First-principles data

| Crystal | Symmetry | Functional | Remark | Result |
|---|---|---|---|---|
| K2LiInF6 | P-3m1 | PBE0 | - | cell volume V 160.6 Å³; number of formula units Z 1 |
| HfSe2I2 | P-1 | rev-vdW-DF2 | - | cell volume 315.2 Å³; number of atoms in the cell 10 |
| LiAu6Cd | P4/mmm | AM05 | - | volume of the unit cell (Z = 1) 134.9 Å³ |
| MgTiF5 | C2/c | r²SCAN+U | - | cell volume V (28 atoms) 353.9 Å³ |
| Ru2NiCu5 | P3m1 | vdW-DF3-opt2 | - | unit cell volume 96.85 Å³; number of formula units Z 1 |
| Ce3EuErN5 | P-3m1 | r²SCAN | - | volume of the conventional unit cell 316.8 Å³; number of formula units Z 2 |
| Rh3P3I5Cl | P31m | MACE-MPA-0+D3(BJ) (machine-learned potential) | - | conventional cell volume (Z = 1) 301.4 Å³ |
| D03 Fe3Al | - | HSE | - | unit cell volume 203.6 Å³; number of formula units Z 4; volume per atom 12.72 Å³ |
| C3H20N4Se10 | Fmm2 | r²SCAN+rVV10 | - | cell volume V (148 atoms) 2270 Å³ |
| K3Np3SnS8 | R-3m | r²SCAN+rVV10 | - | conventional cell volume (hexagonal axes, 45 atoms) 1256 Å³ |
| Ta4AuSiC2 | P-6m2 | r²SCAN | - | unit-cell volume 114.2 Å³; number of formula units Z 1 |
| Rh2O3(II)-type Ga2O3 | - | PET-MAD-S 1.6 (machine-learned potential) | - | cell volume V (Z = 4) 188.0 Å³; volume per atom 9.399 Å³ |
| SmOF | Pnma | PET-OMat-S (machine-learned potential) | - | unit-cell volume 163.2 Å³; number of atoms in the cell 12 |
| MgV(CO3)2 | R-3 | r²SCAN+U | - | volume of the conventional unit cell (hexagonal axes, 30 atoms) 286.5 Å³ |
| Ga3Al2P3As2 | R3m | DFT-LDA | - | unit cell volume (hexagonal axes) 623.7 Å³; number of formula units Z 3 |
| SrAg2SnSi | I4mm | SCAN+rVV10 | - | unit cell volume (10 atoms) 222.5 Å³ |
| Al2CrS4 | P-1 | r²SCAN | - | unit cell volume 124.2 Å³; number of formula units Z 1 |
| tolbachite (CuCl2) | - | MACE-MPA-0 (a learned potential that was trained on PBE), at its own relaxed structure and not DFT's | - | unit cell volume 168.2 Å³; number of atoms in the cell 6 |
| zinc-blende AlN | - | optB86b-vdW | - | conventional cell volume (Z = 4) 84.64 Å³ |
| Au8In3Sn | R3m | DFT-LDA | - | volume of the conventional unit cell (hexagonal axes, Z = 3) 699.0 Å³; volume per atom 19.42 Å³ |
| LiLu2AuO2Te2 | P-4m2 | MACE-MPA-0 (machine-learned potential) | - | volume of the unit cell (Z = 1) 155.5 Å³ |
| ordered Zr0.75Ti0.25N | P4/mmm | GGA-PBEsol | - | unit cell volume 90.23 Å³; number of atoms in the cell 8 |
| NiO | P4/nmm | DFT-LDA | doubtful | unit cell volume 38.05 Å³; number of formula units Z 2 |
| SrCa5P3At3 | Cm | PET-MAD-S 1.6 (machine-learned potential) | - | cell volume V (24 atoms) 772.5 Å³ |
| KNaLaNbO5 | P4/nmm | GGA-PBEsol | - | volume of the conventional unit cell 274.4 Å³; number of atoms in the cell 18 |
| Pd4Ni4Pt | I4/mmm | r²SCAN | - | unit cell volume 238.2 Å³; number of formula units Z 2 |
| Zr3NbCuAl | C2 | GGA-PBE | - | conventional cell volume 229.8 Å³; number of atoms in the cell 12; volume per atom 19.15 Å³ |
| Li10Zn21Ga6TeO38 | P3 | r²SCAN | - | unit cell volume (Z = 1) 866.4 Å³; volume per atom 11.40 Å³ |
| Sc4CN3 | Pm-3m | GGA-PBEsol | - | unit-cell volume (8 atoms) 91.92 Å³ |
| NiCu2 | I4/mmm | GGA-PBEsol | - | volume of the conventional unit cell (Z = 2) 66.16 Å³ |
| NaPt6Ge4 | P-6m2 | r²SCAN | - | unit cell volume 179.9 Å³; number of atoms in the cell 11; volume per atom 16.35 Å³ |
| TlCu2VTe4 | Cc | r²SCAN+rVV10 | - | unit cell volume (32 atoms) 915.5 Å³; volume per atom 28.61 Å³ |